Computed values

monoclinic CHfNZr (Pm, monoclinic) by PET-OMat-S (machine-learned potential) => unit cell volume 197.8 Å³, number of formula units Z 4
TaTi5C3N3 (P4mm) by r2SCAN+SOC => cell volume 120.1 Å³, number of atoms in the cell 12
orthorhombic lithium gallate (Pna21, orthorhombic) by HSEsol => unit-cell volume (Z = 4) 168.2 Å³
tetragonal AgCl6K2V (I4/m, tetragonal) by r2SCAN+U+rVV10 => cell volume (Z = 2) 491.2 Å³
Rb2AgHoF6 (P4/mmm) by DFT-PBEsol => unit cell volume (Z = 1) 188.6 Å³
tetragonal Ca3CuSn2 (P4/mmm, tetragonal) by DFT-PBEsol => unit cell volume (Z = 1) 150.0 Å³
monoclinic Au2Cu2In (C2/m, monoclinic) by hybrid DFT (HSE06) => unit cell volume 161.3 Å³, number of formula units Z 2
rhombohedral Bi2FeO6Ti (R3, rhombohedral) by DFT (r2SCAN) => unit cell volume (hexagonal axes) 382.1 Å³, number of atoms in the cell 30, volume per atom 12.74 Å³
cubic Al13Mg16 (I-43m, cubic) by DFT (r2SCAN) => conventional cell volume 1139 Å³, number of formula units Z 2
HfZr2N (C2221) by DFT (r2SCAN) => unit cell volume 288.2 Å³, number of atoms in the cell 16
orthorhombic In3La2Zn (Pmm2, orthorhombic) by DFT (r2SCAN) => cell volume (Z = 1) 163.3 Å³, volume per atom 27.22 Å³
monoclinic ordered Ge0.6Sn0.4Se0.4Te0.6 (C2/m, monoclinic) by DFT (LDA) => cell volume 512.0 Å³, number of atoms in the cell 20